According to r2SCAN, rhombohedral AgCoSe2 (silver cobalt selenide) (R3m, no. 160) has a NN Co–Se separation of 2.38 Å and a NN Ag–Se separation of 2.54 Å.
At the r2SCAN level, ScPtSi2 (Cmcm) shows an average Sc Bader charge of 1.61 e, an average Pt Bader charge of -2.35 e and an average Si Bader charge of 0.37 e.
According to r2SCAN+D4+SOC, MgBiSbF8 (Cm) has a V/N of 14.1 Å³ per atom.
At the r2SCAN+rVV10 level, ThCdNAs (R-3m) (+1.5% uniaxial strain along [11-20], other dimensions held) shows a computed minimum direct band gap of 0.919 eV.
At the r2SCAN level, monoclinic CuPO4 (C2/c, no. 15) shows a heat of formation of -1.59 eV atom⁻¹.
According to HSE06, orthorhombic Hf2TaO2N3 (Cmcm, no. 63) has a computed direct band gap of 3.02 eV and a computed Eg^SOC of 3.03 eV.
At the HSE06 level, monoclinic Ba2CaGa2As4 (barium calcium gallium arsenide) (C2/m, no. 12) shows a clamped-ion dielectric permittivity ε(∞) of 10.3, a n of 3.20, a n_max − n_min of 0.333, an optical reflectivity at photon energies below Eg of 0.275 and a clamped-ion polarisability of 43.3 Å³ per formula unit.
At the r2SCAN level, orthorhombic BaSrTa2O7 (barium strontium tantalum oxide) (Immm, no. 71) (at 300 K) shows a 3rd-order/2nd-order force ratio in percent for thermal displacements with classical statistics of 14, a percent of heat-carrying phonon scattering due to four-phonon processes of 7 and a percentage of κ_lat carried by phonon coherences of 13.
At the r2SCAN+rVV10 level, Mn2Se3 (R-3m) shows a per-atom electron population of the occupied Mn(3d) states of 5.3, a centroid of the occupied Mn 3d PDOS (EF = 0) of -3.65 eV, a per-atom electron population of the occupied Se(4p) states of 4.7 and a centroid of the occupied Se 4p PDOS (EF = 0) of -3.29 eV.
According to PET-MAD-S 1.6 (machine-learned potential), orthorhombic Zn5S2Te3 (Imm2, no. 44) has a heat of formation of -0.72 eV atom⁻¹.
According to r2SCAN, LaDy3S6 (P21/m) has a cv at 298 K of 0.283 J g⁻¹ K⁻¹.
According to r2SCAN, monoclinic SrGeV2O8 (C2/c, no. 15) (at 600 K) has a lattice thermal conductivity κL of an individual 100 nm crystallite along the a axis of 1.4 W m⁻¹ K⁻¹, an intragranular κ_lat along the b axis (grain size 100 nm) of 2.1 W m⁻¹ K⁻¹ and a κL ∥ c (within one 100 nm grain) of 1.5 W m⁻¹ K⁻¹.